When TiCu2 (Fd-3m) is calculated with PBEsol, the energy difference ΔE with respect to the P6/mmm phase is 97.14 meV per atom, the Poisson's ratio (Voigt–Reuss–Hill average) is 0.321, the longitudinal sound velocity vl (polycrystalline) is 5.591 km/s, the shear sound speed (polycrystalline) is 2.870 km/s and the Debye temperature from elastic wave velocities is 404.8 K.